Task: estimate the r²SCAN result for Mg8RuPt2 [Immm, no. 71].
Answer: width of hyperbolic range 0.00 eV and mean interband ε2 from 800 to 2500 nm 28

Task: estimate the r²SCAN result for Ba2Sc2O5 [Ima2, no. 46] (at 300 K).
Answer: lattice thermal conductivity within one 100 nm grain (a) 1.8 W/(m K), lattice thermal conductivity within one 100 nm grain (b) 2.1 W/(m K) and lattice thermal conductivity within one 100 nm grain (c) 2.5 W/(m K)

Task: estimate the r²SCAN result for LaWN3 [R3c].
Answer: powder d 61.5 pm/V, largest d with pump and harmonic polarised alike 79.3 pm/V and Miller ratio 0.053 pm/V

Task: estimate the r²SCAN result for AgNbO3 [Cmcm, no. 63].
Answer: field gradient Vzz (Nb) 0.43 ×10²¹ V/m², field gradient's asymmetry (Nb) 0.65, quadrupole coupling size (Nb) 3.29 MHz and highest NQR line (Nb) 0.530 MHz

Q: What does r2SCAN+D3(BJ)-ATM give for beta-Al2TiO5 [Cmcm, no. 63] (+2.4% uniaxial strain along [010], other dimensions held)?
A: The theoretical band gap is 3.5 eV.

Task: estimate the r2SCAN+rVV10 result for RbCu2BrCl2 [P21/m].
Answer: electrons per atom (filled shells, Rb 4p) 6.0, band centre from the valence band top (filled shells, Rb 4p) -10.58 eV, electrons per atom (filled shells, Cu 3d) 9.8, band centre from the valence band top (filled shells, Cu 3d) -1.02 eV, electrons per atom (filled shells, Br 4p) 5.5 and band centre from the valence band top (filled shells, Br 4p) -4.04 eV

Task: estimate the MACE-MPA-0 (machine-learned potential) result for SrAgZn2In [Imm2, no. 44].
Answer: formation energy -0.3 eV per atom

Q: What does r²SCAN give for NbRh4Al5 [P4/mmm]?
A: The reflectance (450 nm) is 44 %, the reflectance (550 nm) is 49 %, the reflectance (633 nm) is 54 % and the reflectance (650 nm) is 55 %.

Q: What does r²SCAN give for HfZr2TaN4 [P2/m, no. 10]?
A: The reflectance (450 nm) is 82 %, the reflectance (550 nm) is 90 %, the reflectance (633 nm) is 93 % and the reflectance (650 nm) is 93 %.

Q: What does r2SCAN+rVV10 give for CoSc7Br12 [R-3, no. 148]?
A: The nearest neighbours (Co–Sc) is 2.39 Å and the nearest neighbours (Sc–Br) is 2.66 Å.

Q: What does HSE06 + spin-orbit coupling give for conduction-band electrons in Ac2O3 [P-3m1, no. 164]?
A: The highest power factor over relaxation time (300 K) is 17 ×10¹⁰ W/(m K² s), the highest power factor over relaxation time (600 K) is 43 ×10¹⁰ W/(m K² s) and the highest power factor over relaxation time (900 K) is 68 ×10¹⁰ W/(m K² s).

Q: What does r2SCAN+rVV10 give for Pb5SnS5Te [P3m1, no. 156] (-0.5% biaxial strain in the (0001) plane)?
A: The strain normal to the (0001) plane is 0.541 %.